formula & space group & functional & result \\
\hline
NiAs-type AlAs & - & r2SCAN+rVV10 & unit cell volume 71.80 Å³; number of atoms in the cell 4 \\
Mg4Pd2Ag3 & P-3m1 & EAM (force field) & unit cell volume 168.2 Å³; number of formula units Z 1; volume per atom 18.68 Å³ \\
AcInSi & I4_1md & DFT (r2SCAN) & unit cell volume (Z = 4) 334.3 Å³; volume per atom 27.86 Å³ \\
YRuAl & Pbcm & DFT (r2SCAN) & unit cell volume (Z = 4) 233.6 Å³ \\
Pd5AgAu2 & Cmmm & r2SCAN+rVV10 & unit cell volume (16 atoms) 249.1 Å³; volume per atom 15.57 Å³ \\
Ba2LuWO6 & Fm-3m & DFT (r2SCAN) & unit cell volume (Z = 4) 580.8 Å³; volume per atom 14.52 Å³ \\
Na4PtO4 & I4/m & DFT-PBE & unit cell volume 248.7 Å³; number of formula units Z 2 \\
PuCu2P2 & P-3m1 & DFT (r2SCAN) & unit cell volume 84.80 Å³; number of formula units Z 1 \\
In2Al3N5 & R3m & DFT-PBEsol & unit cell volume (hexagonal axes) 371.7 Å³; number of formula units Z 3; volume per atom 12.39 Å³ \\
K3Ag3Bi2 & P-6m2 & DFT-PBEsol & unit cell volume 243.6 Å³; number of atoms in the cell 8 \\
LaZrN2 & R-3m & r2SCAN+D3(BJ)+SOC & unit cell volume (hexagonal axes) 173.5 Å³; number of atoms in the cell 12 \\
Ag3InAl2Se6 & I-4 & hybrid DFT (HSE06) & unit cell volume (48 atoms) 1245 Å³ \\
PtTl & P6/mmm & DFT (r2SCAN) & unit cell volume (6 atoms) 131.3 Å³; volume per atom 21.88 Å³ \\
Co2Rh2Ir3 & C2/m & DFT (r2SCAN) & unit cell volume (Z = 2) 185.1 Å³; volume per atom 13.22 Å³ \\
Pd2In3 & P-3m1 & optB88-vdW & unit cell volume (Z = 1) 102.9 Å³ \\
CaMgCo2Si2 & P-3m1 & PET-OMat-S (machine-learned potential) & unit cell volume 97.51 Å³; number of formula units Z 1 \\
Zn2SSe & R3m & DFT-PBE & unit cell volume (hexagonal axes) 261.2 Å³; number of formula units Z 3 \\
Sr3ZrSe5 & Fmmm & DFT (r2SCAN) & unit cell volume (Z = 32) 9164 Å³ \\
CaTaO2N & Pmc21 & DFT-PBE & unit cell volume 250.8 Å³; number of atoms in the cell 20 \\
L10 TiRh & - & BLYP & unit cell volume (Z = 1) 31.21 Å³ \\
ZrGaAl2 & Fmmm & MS-PBEl & unit cell volume (16 atoms) 282.0 Å³ \\
NaGe3P3 & Pmc2_1 & HSEsol & unit cell volume (14 atoms) 310.8 Å³ \\
FeIr6Cu & P4/mmm & PET-OMat-S (machine-learned potential) & unit cell volume 110.9 Å³; number of atoms in the cell 8 \\
Ba2PtAu2 & Cmce & DFT (r2SCAN) & unit cell volume (Z = 4) 546.8 Å³ \\